* RuPt (space group P4/mmm): LDA unit cell volume (Z = 1) 27.77 Å³
* Tl$_2$InSbS$_4$ (space group P$\bar{4}$2m): PBE unit cell volume (Z = 2) 483.7 Å³
* Ca$_2$CoOsO$_6$ (space group I4/m): r2SCAN unit cell volume (20 atoms) 225.6 Å³
* LiO (space group P$\bar{6}$2m): PBEsol unit cell volume 96.62 Å³, number of atoms in the cell 12, volume per atom 8.052 Å³
* Mg$_2$Pb$_2$SbPAs$_2$ (space group P1): PBEsol unit cell volume (16 atoms) 475.9 Å³
* HfZrAu10Ag4 (space group Cmmm): PBEsol unit cell volume (32 atoms) 553.6 Å³
* KEuSiS$_4$ (space group P2$_1$): r2SCAN+rVV10 unit cell volume (14 atoms) 349.6 Å³
* Si$_3$Sb$_4$ (space group Fd$\bar{3}$m): SevenNet-0 (machine-learned potential) unit cell volume (Z = 8) 1481 Å³, volume per atom 26.44 Å³
* MoSi2-type FeAl2 (space group I4/mmm): r2SCAN unit cell volume (6 atoms) 75.90 Å³
* GeSiO$_4$ (space group P2$_1$): PBE unit cell volume 185.6 Å³, number of atoms in the cell 12
* Rb$_2$Pb$_2$STe$_2$ (space group C2/m): r2SCAN unit cell volume (14 atoms) 583.6 Å³, volume per atom 41.68 Å³
* TaNb$_2$CN$_2$ (space group P$\bar{6}$m2): SevenNet-l3i5 (machine-learned potential) unit cell volume (Z = 1) 67.66 Å³
* Hf$_2$TiO$_6$ (space group P$\bar{3}$m1): PET-OMat-S (machine-learned potential) unit cell volume (Z = 1) 93.70 Å³, volume per atom 10.41 Å³
* CsSb (space group P4$_1$): HSEsol unit cell volume 410.9 Å³, number of formula units Z 4, volume per atom 51.36 Å³
* Pd$_2$CuGa (space group P4/mmm): r2SCAN+rVV10 unit cell volume 54.30 Å³, number of formula units Z 1, volume per atom 13.57 Å³
* PdRh$_3$ (space group Pm$\bar{3}$m): PBEsol unit cell volume (4 atoms) 55.21 Å³